Calculated properties

titanium cobalt nickel silicide Ti2Co6NiSi3 (space group P-3m1, no. 164) by r²SCAN -> unit cell volume 136.1 Å³, number of formula units Z 1, volume per atom 11.34 Å³
ZnIn intermetallic (space group P-6m2, no. 187) by DFT-LDA -> unit cell volume 39.47 Å³, number of formula units Z 1, volume per atom 19.73 Å³
SeO2 (space group Pmc21) by r²SCAN -> unit cell volume (12 atoms) 177.1 Å³
lithium actinium iodide LiAc2I3 (space group I4/mmm, no. 139) by r²SCAN -> unit cell volume 455.4 Å³, number of formula units Z 2
Pd2AgGa2 intermetallic (space group P-3m1, no. 164) by DFT-LDA -> unit cell volume (5 atoms) 81.06 Å³, volume per atom 16.21 Å³
nickel indium antimonide Ni9In2Sb (space group P4/mmm, no. 123) by r²SCAN -> unit cell volume 151.1 Å³, number of formula units Z 1, volume per atom 12.59 Å³
PbZn4S2Te3 (space group Cm) by PET-OMAD-S (machine-learned potential) -> unit cell volume 529.7 Å³, number of formula units Z 2, volume per atom 26.49 Å³
FePd4 intermetallic (space group I4/m, no. 87) by r²SCAN -> unit cell volume (Z = 2) 145.2 Å³
cadmium vanadium aluminum oxide CdVAlO4 (space group Imma, no. 74) by GGA-PBEsol -> unit cell volume (Z = 4) 306.8 Å³
NbP3O10 (space group P1, no. 1) by r²SCAN -> unit cell volume 195.2 Å³, number of formula units Z 1
zirconium niobium ruthenium carbide ZrNbRuC (space group P-6m2, no. 187) by HISS -> unit cell volume (Z = 2) 114.4 Å³
gallium niobium oxide GaNbO4 (space group C2/m, no. 12) by r²SCAN -> unit cell volume (24 atoms) 298.6 Å³